Calculations on Be2CaN2 (I4/mcm, tetragonal) with HSEsol yield a computed least direct gap of 3.78 eV, a density of 2.80 g/cm³ and an energy above competing phases of -86 meV/atom.
Calculations on TlCs2F5 (C2/m, monoclinic) with HSE06 yield a computed least direct gap of 5.05 eV.
Calculations on ZrSr2GeO6 (I4/m, tetragonal) with HSE06 yield a computed least direct gap of 6.01 eV.
With HSE06, we obtain for UB2O6 (C2, monoclinic) a computed least direct gap of 4.77 eV.
Calculations on TaCsB2O6 (Cc, monoclinic) with HSE06 yield a computed least direct gap of 5.13 eV.
With HSE06, we obtain for ordered AlSb0.2As0.8 (Imm2, orthorhombic) a computed least direct gap of 1.48 eV and a computed band gap with spin-orbit coupling of 1.45 eV.
With HSE06, we obtain for Al3TlTe5 (Cmcm, orthorhombic) a computed least direct gap of 1.48 eV.
Calculations on molysite (FeCl3) (R-3, rhombohedral) with r2SCAN yield a computed least direct gap of 1.43 eV.
With r2SCAN+U, we obtain for TiMnO4 (Pmn2_1, orthorhombic) a computed least direct gap of 1.48 eV.
With HSE06, we obtain for WMoTe4 (P-3m1) a computed least direct gap of 1.24 eV.
Calculations on Ba3Ti2GeO9 (C2) with r2SCAN yield a computed least direct gap of 2.87 eV.
With HSE06, we obtain for Ba2AsF (R-3m) a computed least direct gap of 1.77 eV.
With r2SCAN, we obtain for CdAs2O6 (P-31m, trigonal) a computed least direct gap of 3.44 eV.
Calculations on Be2TeSe (I-42d) with HSE06+D3 yield a computed least direct gap of 2.82 eV, a density of 4.99 g/cm³ and an energy above competing phases of 25 meV/atom.
With HSE06, we obtain for Ga2SrO4 (R-3m, rhombohedral) a computed least direct gap of 3.65 eV, a density of 5.15 g/cm³ and an energy above competing phases of 205 meV/atom.
With HSE06, we obtain for TaNaSe2 (P6_3/mmc, hexagonal) a computed least direct gap of 1.66 eV.